Computed values

Q: What does SevenNet-l3i5 (machine-learned potential) give for a freestanding sheet of ordered Ta0.5Nb0.5S2?
A: The mean in-plane stiffness (2D Young's modulus) is 73.32 N/m.